First-principles data

r²SCAN gives Co2In2SnSb (Cm) a unit cell dimension a of 7.481 angstrom, a b-axis length of 4.320 angstrom, a lattice constant c of 7.601 angstrom, a mass density of 8.421 g/cm³, a mean NN distance of 2.629 angstrom and an average bond length from Sb to its 4 closest atoms of 2.639 angstrom.